DFT results

DFT-r2SCAN run on Cu3Ti2Ta2O12 (#12) finished: B/G ratio = 2.03, longitudinal wave velocity = 7.55 km s⁻¹, transverse elastic wave velocity v_t = 4.11 km s⁻¹, v_m = 4.59 km s⁻¹, T_D = 618 K, theoretical minimum κ_L = 1.8 W/m-K
r²SCAN+rVV10 run on TiP2S8 (#118) finished: B/G ratio = 2.39, longitudinal wave velocity = 3.50 km s⁻¹, transverse elastic wave velocity v_t = 1.82 km s⁻¹, v_m = 2.03 km s⁻¹, T_D = 210 K, theoretical minimum κ_L = 0.48 W/m-K
DFT-r2SCAN run on MgZn4Ga4 (#139) (remark: metallic, and in good metals electrons carry most of the heat) finished: B/G ratio = 6.44, longitudinal wave velocity = 3.60 km s⁻¹, transverse elastic wave velocity v_t = 1.29 km s⁻¹, v_m = 1.47 km s⁻¹, T_D = 172 K, theoretical minimum κ_L = 0.54 W/m-K
r²SCAN+U run on Zn2CrWO6 (#14) finished: B/G ratio = 2.21, longitudinal wave velocity = 6.78 km s⁻¹, transverse elastic wave velocity v_t = 3.60 km s⁻¹, v_m = 4.03 km s⁻¹, T_D = 554 K, theoretical minimum κ_L = 1.7 W/m-K
DFT-r2SCAN run on Ag2V2O7 (#12) finished: B/G ratio = 2.20, longitudinal wave velocity = 4.18 km s⁻¹, transverse elastic wave velocity v_t = 2.22 km s⁻¹, v_m = 2.48 km s⁻¹, T_D = 302 K, theoretical minimum κ_L = 0.80 W/m-K
DFT-r2SCAN run on HfNi2Ir (#123) (remark: metallic, and in good metals electrons carry most of the heat) finished: B/G ratio = 2.06, longitudinal wave velocity = 4.97 km s⁻¹, transverse elastic wave velocity v_t = 2.70 km s⁻¹, v_m = 3.01 km s⁻¹, T_D = 375 K, theoretical minimum κ_L = 1.0 W/m-K
DFT-r2SCAN run on Ta3RuAl2C (#227) (remark: metallic, and in good metals electrons carry most of the heat) finished: B/G ratio = 1.51, longitudinal wave velocity = 6.22 km s⁻¹, transverse elastic wave velocity v_t = 3.69 km s⁻¹, v_m = 4.08 km s⁻¹, T_D = 502 K, theoretical minimum κ_L = 1.3 W/m-K
r²SCAN+rVV10 run on C35H24N2O14Rh2 (#2) finished: B/G ratio = 2.19, longitudinal wave velocity = 3.46 km s⁻¹, transverse elastic wave velocity v_t = 1.84 km s⁻¹, v_m = 2.06 km s⁻¹, T_D = 276 K, theoretical minimum κ_L = 0.81 W/m-K
DFT-r2SCAN run on NiGa2S4 (#5) finished: B/G ratio = 1.84, longitudinal wave velocity = 4.85 km s⁻¹, transverse elastic wave velocity v_t = 2.72 km s⁻¹, v_m = 3.03 km s⁻¹, T_D = 329 K, theoretical minimum κ_L = 0.76 W/m-K
DFT-r2SCAN run on LaPdGe (#109) (remark: metallic, and in good metals electrons carry most of the heat) finished: B/G ratio = 3.33, longitudinal wave velocity = 4.17 km s⁻¹, transverse elastic wave velocity v_t = 1.93 km s⁻¹, v_m = 2.18 km s⁻¹, T_D = 227 K, theoretical minimum κ_L = 0.55 W/m-K
r²SCAN+U run on Cr2SnTeO8 (Cmmm) finished: B/G ratio = 1.91, longitudinal wave velocity = 7.75 km s⁻¹, transverse elastic wave velocity v_t = 4.31 km s⁻¹, v_m = 4.80 km s⁻¹, T_D = 645 K, theoretical minimum κ_L = 1.9 W/m-K
DFT-r2SCAN run on Ca8P5Br (#82) finished: B/G ratio = 1.57, longitudinal wave velocity = 5.69 km s⁻¹, transverse elastic wave velocity v_t = 3.34 km s⁻¹, v_m = 3.70 km s⁻¹, T_D = 381 K, theoretical minimum κ_L = 0.82 W/m-K
r²SCAN+U run on Ca2Mn2O7 (#2) finished: B/G ratio = 1.91, longitudinal wave velocity = 6.11 km s⁻¹, transverse elastic wave velocity v_t = 3.39 km s⁻¹, v_m = 3.78 km s⁻¹, T_D = 482 K, theoretical minimum κ_L = 1.3 W/m-K
r²SCAN+rVV10 run on C7H15ClN2O4 (#1) finished: B/G ratio = 2.61, longitudinal wave velocity = 4.05 km s⁻¹, transverse elastic wave velocity v_t = 2.04 km s⁻¹, v_m = 2.29 km s⁻¹, T_D = 339 K, theoretical minimum κ_L = 1.1 W/m-K
DFT-r2SCAN run on ZrCoCuIn (#216) (remark: metallic, and in good metals electrons carry most of the heat) finished: B/G ratio = 1.90, longitudinal wave velocity = 5.11 km s⁻¹, transverse elastic wave velocity v_t = 2.84 km s⁻¹, v_m = 3.16 km s⁻¹, T_D = 373 K, theoretical minimum κ_L = 0.94 W/m-K
DFT-r2SCAN run on NbPdCu (#187) (remark: metallic, and in good metals electrons carry most of the heat) finished: B/G ratio = 3.21, longitudinal wave velocity = 5.27 km s⁻¹, transverse elastic wave velocity v_t = 2.47 km s⁻¹, v_m = 2.79 km s⁻¹, T_D = 339 K, theoretical minimum κ_L = 0.95 W/m-K
r²SCAN+rVV10 run on Ag2GeTe2S (#36) finished: B/G ratio = 3.82, longitudinal wave velocity = 3.36 km s⁻¹, transverse elastic wave velocity v_t = 1.48 km s⁻¹, v_m = 1.67 km s⁻¹, T_D = 165 K, theoretical minimum κ_L = 0.39 W/m-K
DFT-r2SCAN run on Na16Ba6N (Im-3m) (remark: metallic, and in good metals electrons carry most of the heat) finished: B/G ratio = 1.91, longitudinal wave velocity = 2.75 km s⁻¹, transverse elastic wave velocity v_t = 1.53 km s⁻¹, v_m = 1.70 km s⁻¹, T_D = 146 K, theoretical minimum κ_L = 0.27 W/m-K
DFT-r2SCAN run on Y3Mg2RhIr2Zn (Amm2) (remark: metallic, and in good metals electrons carry most of the heat) finished: B/G ratio = 2.62, longitudinal wave velocity = 4.36 km s⁻¹, transverse elastic wave velocity v_t = 2.19 km s⁻¹, v_m = 2.46 km s⁻¹, T_D = 270 K, theoretical minimum κ_L = 0.66 W/m-K
DFT-r2SCAN run on AgSn4 (#125) (remark: metallic, and in good metals electrons carry most of the heat) finished: B/G ratio = 4.64, longitudinal wave velocity = 2.96 km s⁻¹, transverse elastic wave velocity v_t = 1.21 km s⁻¹, v_m = 1.37 km s⁻¹, T_D = 138 K, theoretical minimum κ_L = 0.34 W/m-K
DFT-r2SCAN run on Mg6In5 (Cmmm) (remark: metallic, and in good metals electrons carry most of the heat) finished: B/G ratio = 2.80, longitudinal wave velocity = 3.70 km s⁻¹, transverse elastic wave velocity v_t = 1.82 km s⁻¹, v_m = 2.04 km s⁻¹, T_D = 211 K, theoretical minimum κ_L = 0.49 W/m-K
DFT-r2SCAN run on Zr3Al3C5 (#194) (remark: metallic, and in good metals electrons carry most of the heat) finished: B/G ratio = 1.24, longitudinal wave velocity = 9.11 km s⁻¹, transverse elastic wave velocity v_t = 5.68 km s⁻¹, v_m = 6.26 km s⁻¹, T_D = 809 K, theoretical minimum κ_L = 2.1 W/m-K
r²SCAN+U run on Mn3O5 (P-1) finished: B/G ratio = 2.41, longitudinal wave velocity = 7.12 km s⁻¹, transverse elastic wave velocity v_t = 3.68 km s⁻¹, v_m = 4.12 km s⁻¹, T_D = 563 K, theoretical minimum κ_L = 1.7 W/m-K
DFT-r2SCAN run on Rb2Ni3S4 (#69) finished: B/G ratio = 2.29, longitudinal wave velocity = 3.44 km s⁻¹, transverse elastic wave velocity v_t = 1.81 km s⁻¹, v_m = 2.02 km s⁻¹, T_D = 213 K, theoretical minimum κ_L = 0.49 W/m-K
DFT-r2SCAN run on SrNi4P3 (P4/mmm) (remark: metallic, and in good metals electrons carry most of the heat) finished: B/G ratio = 2.58, longitudinal wave velocity = 5.40 km s⁻¹, transverse elastic wave velocity v_t = 2.73 km s⁻¹, v_m = 3.06 km s⁻¹, T_D = 370 K, theoretical minimum κ_L = 1.0 W/m-K
r²SCAN+rVV10 run on C14H24Cl2N4O10 (P-1) finished: B/G ratio = 3.37, longitudinal wave velocity = 4.13 km s⁻¹, transverse elastic wave velocity v_t = 1.91 km s⁻¹, v_m = 2.15 km s⁻¹, T_D = 307 K, theoretical minimum κ_L = 1.0 W/m-K
DFT-r2SCAN run on Y2Ni12P7 (P-6) (remark: metallic, and in good metals electrons carry most of the heat) finished: B/G ratio = 2.34, longitudinal wave velocity = 6.39 km s⁻¹, transverse elastic wave velocity v_t = 3.33 km s⁻¹, v_m = 3.73 km s⁻¹, T_D = 482 K, theoretical minimum κ_L = 1.4 W/m-K
DFT-r2SCAN run on Ti5Cu2Ga5 (#12) (remark: metallic, and in good metals electrons carry most of the heat) finished: B/G ratio = 1.70, longitudinal wave velocity = 5.86 km s⁻¹, transverse elastic wave velocity v_t = 3.36 km s⁻¹, v_m = 3.73 km s⁻¹, T_D = 449 K, theoretical minimum κ_L = 1.1 W/m-K
DFT-r2SCAN run on La2Pt3AgSi4 (P-4m2) (remark: metallic, and in good metals electrons carry most of the heat) finished: B/G ratio = 2.18, longitudinal wave velocity = 4.85 km s⁻¹, transverse elastic wave velocity v_t = 2.59 km s⁻¹, v_m = 2.89 km s⁻¹, T_D = 325 K, theoretical minimum κ_L = 0.79 W/m-K
DFT-r2SCAN run on Pd2GaAl8 (#12) (remark: metallic, and in good metals electrons carry most of the heat) finished: B/G ratio = 1.89, longitudinal wave velocity = 6.18 km s⁻¹, transverse elastic wave velocity v_t = 3.44 km s⁻¹, v_m = 3.83 km s⁻¹, T_D = 453 K, theoretical minimum κ_L = 1.1 W/m-K
DFT-r2SCAN run on Zr3BS2 (#12) (remark: metallic, and in good metals electrons carry most of the heat) finished: B/G ratio = 1.62, longitudinal wave velocity = 6.53 km s⁻¹, transverse elastic wave velocity v_t = 3.81 km s⁻¹, v_m = 4.22 km s⁻¹, T_D = 487 K, theoretical minimum κ_L = 1.2 W/m-K
DFT-r2SCAN run on Pt3CuZn4 (#139) (remark: metallic, and in good metals electrons carry most of the heat) finished: B/G ratio = 2.83, longitudinal wave velocity = 4.39 km s⁻¹, transverse elastic wave velocity v_t = 2.15 km s⁻¹, v_m = 2.42 km s⁻¹, T_D = 300 K, theoretical minimum κ_L = 0.84 W/m-K